crystal; symmetry; system; functional; remark; result
Li2AcReN4; Pmn2_1, no. 31; -; r²SCAN; -; "nitrogen 2p occupation number per atom 4.1; DOS-weighted average of E − E_VBM over occupied N 2p states -2.19 eV"
Ba2ZnGa4Ge3; P-4m2, no. 115; -; r²SCAN; -; "CIE L* 81; a* 2; yellowness (b*) 0.00; C* (CIELAB color) 2"
SrIn2S4; Cccm, no. 66; -; r2SCAN+rVV10; -; "average phonon frequency of the Sr atoms 103 1/cm; average phonon frequency of the In atoms 125 1/cm; average phonon frequency of the S atoms 233 1/cm"
ScPt5Si; P4/mmm, no. 123; -; r²SCAN; -; E_form -1.02 eV atom⁻¹
Ca2CuAl; Amm2; -; r²SCAN; -; "average partial charge on calcium by Bader partitioning 1.31 e; average partial charge on copper by Bader partitioning -2.01 e; average partial charge on aluminum by Bader partitioning -0.61 e"
Ti4CuGa3; P4/mmm, no. 123; -; r²SCAN; -; "electric field gradient Vzz at Cu -3.57 ×10²¹ V/m²; electric field gradient asymmetry η at the copper nucleus 0.06; magnitude of the Cu quadrupole coupling constant 19.0 MHz; highest pure quadrupole resonance frequency of copper 9.49 MHz"
CaFe3O5; Cmcm, no. 63; -; r²SCAN; -; E_form -1.99 eV atom⁻¹
Hf3ZrO; C2/m; (001) surface; r²SCAN; on (001), with the saddle 0.66 eV below the gas; energy barrier for dissociating gaseous NH3 on the surface (r²SCAN) 0.00 eV
CuPS4; C2/c, no. 15; -; r2SCAN+rVV10; -; "E_hull 51 meV atom⁻¹; atomization energy per atom 3.53 eV atom⁻¹; density 2.56 g cm⁻³"
CeHf7O16; P1, no. 1; temp. 600 K; r²SCAN; -; "cubic anharmonic force as a percentage of the harmonic force at classical thermal displacements 17; four-phonon percentage of the total scattering rate of heat-carrying phonons 7; Wigner coherence term as a percentage of total κL 29"
SnNb2O6; R3m, no. 160; -; r²SCAN; -; "density of states effective mass for electrons 15 m₀; Nc at 300 K 1.5e+21 per cm³; splitting between the lowest and second-lowest conduction bands 0.38 eV; hole effective mass 3.4 m₀; hole DOS mass mdh 12 m₀; effective valence band density of states (300 K) 1.1e+21 per cm³"
Yb2Pt2Pb; P4/mbm, no. 127; -; r²SCAN; -; density of states at the Fermi level 1.08 per eV per atom